Calculated properties

Crystal, Symmetry, Method, Remark, Magnetic moment per formula unit [μB]
Cd2SnS4, I-42m, HSE06+D3, -, 0.00
Sc5Ge4, Pnma, r2SCAN meta-GGA, -, 0.00
Li2Mg3SnP4, I-42m, HSEsol, -, 0.00
WO3, P4/nmm, r2SCAN+rVV10, -, 0.00
FeB2O4, I-4, r2SCAN+U, -, 0.00
Rb2Si4O9, P31m, r2SCAN+rVV10, -, 0.00
Co7Pd2, P-62m, DFT-LDA, another spin order may be lower, 12.01
WCoP, Pnma, r2SCAN meta-GGA, -, 0.00